First-principles data

r2SCAN+SOC predicts that the (001) monoclinic GaCuMg₄ surface (C2/c, no. 15) (7.2 Å film) has a D(E) averaged from about 0.2 eV below to about 0.2 eV above EF of 0.395 states/eV per atom.

r2SCAN predicts that orthorhombic Ir₂Mg₄LaCa (Amm2, no. 38) has an abs. cross section per particle volume (small sphere in water, 400–700 nm) of 19 μm²/μm³ and an abs. cross section per particle volume (small sphere in water, 700–1350 nm) of 6.7 μm²/μm³.

r2SCAN gives monoclinic AlYBa₂O₅ (P2₁/c, no. 14) an electron occupation of the 2p subshell per oxygen atom of 5.2 and a centre of gravity of the occupied O 2p states with respect to the top of the valence band of -1.35 eV.

r2SCAN predicts that monoclinic Gd₂OS₂ (P2₁/c, no. 14) has an electron effective mass along c of 2.0 m_0 and a conduction-band effective mass along b of 4.2 m_0.

r2SCAN predicts that tetragonal Ru₄V₃Mg (P4/mmm, no. 123) has an unscreened Drude ħω_p of 3.53 eV, a smallest principal Drude plasma energy ħω_p of 1.51 eV, a lowest plasmon energy of 11.53 eV, an αs (opaque sample) of 38 %, a light transmittance τv of a 10 nm layer of 8 % and a width of the hyperbolic frequency range of 0.00 eV.

r2SCAN predicts that tetragonal CaGe₂P₂ (P4₂mc, no. 105) has an average Ca Bader charge of 1.51 e, an average Ge Bader charge of 0.33 e and an average P Bader charge of -1.09 e.

r2SCAN+rVV10 predicts that BaAgNbS4 (P21/m) has a hole effective mass at 6° from the normal to the bc plane of 1.0 m_0, a hole effective mass along b of 2.1 m_0 and an effective mass of holes at 6° to the c-axis of 2.8 m_0.

r2SCAN predicts that tetragonal AlIn₂Mg₉ (P4/mmm, no. 123) has an ε″ (interband, 0.5 eV) of 68, an ε″ (interband, 0.75 eV) of 25, an ε″ (interband, 1 eV) of 61, an ε″ (interband, 1.25 eV) of 65, an ε″ (interband, 1.5 eV) of 28 and an ε″ (interband, 2 eV) of 16.

r2SCAN+rVV10 gives orthorhombic MoPdRb₂S₄ (Fddd, no. 70) a hole mass along the a-axis of 1.3 m_0, a c-axis hole effective mass of 1.4 m_0 and a hole effective mass along b of 3.5 m_0.

r2SCAN + spin-orbit coupling predicts that wurtzstannite copper zinc tin sulfide (remark: The undoped crystal's own electrons and holes change the coefficient by 10 μV/K or more up to 10¹⁹ per cm³ at 600 K and up to 10²⁰ at 900 K, and the second set's often at heavier doping and lower temperature too. Those values, of which some even have their sign reversed, hang on the gap, and on giving electrons and holes the same relaxation time. r2SCAN usually makes a gap too narrow. HSE06 gives these bands a gap of 1.22 eV) has a carrier concentration n = p in the undoped material at 300 K of 3.4e+15 cm^-3, a carrier concentration n = p in the undoped material at 600 K of 5.2e+17 cm^-3 and a carrier concentration n = p in the undoped material at 900 K of 4.1e+18 cm^-3.

r2SCAN predicts that rhombohedral InZnPS (R3m, no. 160) has an elastic shear modulus of 32 GPa and an elastic modulus of 84 GPa.

r2SCAN+rVV10 predicts that the (110) tetragonal SnMgNa₂Te₄ surface (I4̄2m, no. 121) has an E_surf of 0.26 J/m^2.

r2SCAN with HSE06 band edges gives Ta2Si on Cd2SeTe(001) (remark: this method failed its lab check) an Ec − EF at the interface of -0.19 eV and an EF − Ev at the interface of 1.28 eV.

r2SCAN+rVV10 predicts that orthorhombic VK₄P₂S₉ (Pna2₁, no. 33) has an average volume of potassium atoms by Bader partitioning of 21.6 Å^3, an average volume of vanadium atoms by Bader partitioning of 9.8 Å^3, an average volume of phosphorus atoms by Bader partitioning of 10.3 Å^3 and an average volume of sulfur atoms by Bader partitioning of 32.7 Å^3.

r2SCAN+rVV10 shifted to the HSE06 gap gives orthorhombic C₆H₂K₂N₂O₄ (Pnma, no. 62) a direct absorption onset at α = 1 μm⁻¹ of 4.03 eV, a theoretical absorption onset energy minus bandgap of 0.20 eV, a direct absorption onset at α = 10 μm⁻¹ of 5.26 eV, an α at 589 nm (direct transitions only) of 0.00 per μm and an ideal solar conversion efficiency of a 0.5 micron thick PV cell without phonon-assisted absorption of 0.0 %.

HSE06 gives rhombohedral ordered CdSe₀.₂S₀.₈ (R3m, no. 160) a theoretical smallest direct gap of 1.68 eV.

PBEsol gives monoclinic MoYN₃ (C2/c, no. 15) a theoretical energy gap of 2.02 eV.

r2SCAN+U predicts that Rb2LiPuBr5 (Cmc21) has a Vzz(Li) of 0.103 ×10²¹ V/m², an EFG asymmetry parameter η at the Li site of 0.43, a Li quadrupolar coupling magnitude of 0.100 MHz and a highest ν_NQR(Li) of 0.052 MHz.

HSE06 gives orthorhombic Ag₃Au (Pmm2, no. 25) (remark: doubtful: it includes the strain energy of another functional's geometry) an enthalpy of formation of -0.02 eV/atom.

TASK gives cubic RhNa₂ (Fm3̄m, no. 225) (at 1 GPa) a D(E) averaged from about 0.2 eV below to about 0.2 eV above EF of 1.492 states/eV per atom, a ⟨vF⟩ of 1.033 10⁵ m/s, a near-EF spin polarization of -99.62 % and a largest atomic spin magnetic moment of 0.889 Bohr magnetons.

r2SCAN+rVV10 predicts that rhombohedral Eu₂TeI₂ (R3̄m, no. 166) has a me* (DOS) of 1.7 m_0, an effective density of states in the conduction band at 300 K of 5.5e+19 cm^-3, a splitting between the lowest CB and the next like-spin CB of 1.34 eV, a ΔE from CBM to opposite-spin CBM of 0.46 eV, a mh* of 5.5 m_0 and a DOS effective mass m*_DOS (holes) of 5.2 m_0.

HSE06 predicts that a Mg-on-Ag antisite defect (Mg_Ag) in monoclinic GaMgAgSe₃ (Cm, no. 8) has a donor level (+/0) above Ev of 1.27 eV and a donor level (+/0) below Ec of 0.03 eV.

HSE06 predicts that triclinic ZrN₂I₄ (P1̄, no. 2) has a theoretical smallest direct gap of 1.12 eV, a theoretical band gap with SOC of 0.91 eV and a theoretical direct gap Eg,dir with spin-orbit coupling included of 0.91 eV.

r2SCAN+rVV10 shifted to the HSE06 gap gives rhombohedral AgBrCl₂ (R3̄m, no. 166) a long-wavelength index of refraction of 2.24, a high-frequency relative permittivity of 5.03, an index of refraction n for 589 nm light of 2.49, an optical anisotropy Δn in the long-wavelength limit of 1.118, a birefringence at a wavelength of 589 nm of 1.505 and a direct absorption onset at α = 1 μm⁻¹ of 2.35 eV.